At the r2SCAN+D3(BJ) level, S1 Sb1 Y1 Zn1 (R3̄m, no. 166) shows an orientationally averaged effective hole mass (harmonic average) of 0.284 mₑ.

At the DFT (r2SCAN) level, Ru5RhAl6 (Cmmm) shows a Ru 4d contribution to N(E_F) in states per eV per Ru atom of 1.29, a Rh 4d contribution to N(E_F) in states per eV per Rh atom of 0.47 and an Al 3p contribution to N(E_F) in states per eV per Al atom of 0.15.

According to r2SCAN with HSE06 band edges, a film of TaSi₂ on CdTe(001) (remark: this method failed a lab check: a barrier's change between two contacts on one III–V crystal; this method failed a lab check: a barrier's change between two nitrides or other such compounds on Si or Ge) has an n-type Schottky barrier height of 0.54 eV and a p-type Schottky barrier height of 0.70 eV.

At the r2SCAN+rVV10 level, H4 N1 O3 V1 (Pbcm, no. 57) shows an occupation n_2p per N atom of 4.2, a centre of gravity of the occupied N 2p states with respect to the top of the valence band of -6.77 eV, an occupation n_1s per H atom of 0.4, a centre of gravity of the occupied H 1s states with respect to the top of the valence band of -6.79 eV, an occupation n_3d per V atom of 3.0 and a centre of gravity of the occupied V 3d states with respect to the top of the valence band of -2.79 eV.

At the DFT (r2SCAN) level, Pt6 Sb1 Ti1 (P4/mmm, no. 123) shows a bulk modulus of 222 GPa.

According to r2SCAN+rVV10, C20H10Cl2N2O2 (P-1) has an effective mass of electrons of 2.90 mₑ.

According to DFT (r2SCAN), the Al1 O6 Rh1 Sr2 (110) surface (Fm3̄m, no. 225) has a surface energy γ of 1.4 J/m^2.

According to DFT (r2SCAN), Ca3 Co2 Ge4 (C2/m, no. 12) has a magnetization M of 0.0 Bohr magnetons per atom.

At the DFT (r2SCAN) level, Ga1 Nb5 Rh6 (Immm, no. 71) shows a Drude plasma energy ħΩ_p of 2.70 eV, an RMS Fermi velocity of 3.11 ×10⁵ m/s, a product of resistivity and mean free path of 24.8 ×10⁻¹⁶ Ω m², a lowest free-carrier plasma energy of 2.00 eV, an ω_p,max of 3.31 eV and a resistivity × MFP along the best axis of 19.0 ×10⁻¹⁶ Ω m².

At the DFT (r2SCAN) level, TaVGaC (P-6m2) shows a magnetization M of 0.0 Bohr magnetons per atom.

At the r2SCAN with HSE06 band edges level, Ce on the Li site in Li4 O5 U1 (I4/m, no. 87) (remark: further charges may be stable) shows a charge-state transition level (2+/3+) referenced to the VBM of 2.00 eV and a charge-state transition level (2+/3+) under the CBM of 2.04 eV.

According to rev-vdW-DF2, Mo1 Se8 Ti1 W2 (Pmm2, no. 25) has a heat of formation of -0.7 eV/atom.

According to r2SCAN with HSE06 band edges, a film of Er₃Si₅ on Si(111), with Al segregation (remark: this method failed its lab check; 4f levels left out) has an n-type Schottky barrier height of 0.72 eV and a p-type Schottky barrier height of 0.40 eV.

According to PBEsol with spin–orbit coupling, Au2 Mg1 Pd1 (P4/mmm, no. 123) has an intraband plasma frequency Ω_p of 4.7 eV, a Fermi velocity v_F (rms) of 0.84 ×10⁶ m/s, an Allen–Dynes logarithmically averaged phonon energy of 11 meV, a coupling-weighted RMS phonon energy of 15 meV, a λ⟨ω²⟩ of 28 meV² and a phonon energy at which the cumulative electron-phonon coupling λ(ω) reaches half its total of 11 meV.

At the r2SCAN+rVV10 level, K1 S3 Sb1 Zn1 (P2₁/m, no. 11) shows an electric field gradient V_zz at K of -0.76 ×10²¹ V/m², an asymmetry parameter of the electric field gradient at K of 0.18, a K NQCC (absolute value) of 1.11 MHz, a highest K NQR frequency of 0.558 MHz, an electric field gradient V_zz at Zn of 1.48 ×10²¹ V/m² and an asymmetry parameter of the electric field gradient at Zn of 0.56.

According to r2SCAN+U, TiV3O8 (Cc) has a ratio of bulk modulus to shear modulus of 2.75, a longitudinal acoustic velocity of 7.99 km s⁻¹, a shear wave velocity of 3.96 km s⁻¹, an average elastic wave velocity v_m of 4.44 km s⁻¹, a Debye temperature of 584 K and a glass limit of κ_lat of 1.7 W/mK.

According to N12, C7H7NO3Te (P-1) (remark: doubtful) has an effective mass of electrons of 3.47 mₑ.

At the DFT (r2SCAN) level, monoclinic AgCNS (+1.5% uniaxial strain along [100]) shows an orientationally averaged effective hole mass (harmonic average) of 1.338 mₑ, a strain energy E_s of 0.046 meV/atom and a uniaxial stress (tension positive) of 0.107 GPa.

At the r2SCAN+D3(BJ)-ATM level, O1 Sc2 Sn1 (R3̄m, no. 166) shows an atomic volume of 17 Å^3/atom.

According to hybrid DFT (HSE06), As1 F1 Mn1 Sr1 (P4/nmm, no. 129) has a high-frequency dielectric constant ε_∞ of 6.14, a refractive index n of 2.48, an optical birefringence of 0.582, a reflectance in the transparent region below the gap of 0.181 and an α_e of 11.7 Å³ per formula unit.

At the r2SCAN+rVV10 level, amorphous Zn₀.₇₅Sn₀.₁₆Ge₀.₀₉O₁.₂₅ (remark: a learned potential made the glass) shows a density of 5.703 g/cm^3, an elastic modulus (E) of 101.631 GPa, an average cation CN of 4.511, an avg. bond length of 1.985 angstrom and a formation energy E_f of -1.639 eV/atom.

At the DFT (r2SCAN) level, DyPd2In (Fm-3m) shows a reflectance at 450 nm of 21 %, a reflectance at 550 nm of 48 %, a reflectance at 633 nm of 69 % and a reflectance at 650 nm of 73 %.

At the DFT (r2SCAN) level, magnesium tantalate (P4₂/mnm, no. 136) shows a κ-weighted median phonon MFP (r2SCAN, BTE, 300 K) of 21.4 nm, a Tr(κ_L)/3 of the isotopically pure material at 300 K (BTE, r2SCAN functional) of 6.54 W/mK, a four-phonon contribution to the total scattering rate of heat-carrying phonons at 300 K (BTE, r2SCAN) of 13.8 % and a κ_L/κ_L,bulk for a grain size of 50 nm (r2SCAN, 300 K) of 61.1 %.

According to r2SCAN+rVV10, K1 Sb2 (C2/m, no. 12) has a specific heat capacity at constant volume c_V (T = 298 K) of 0.259 J/(g K).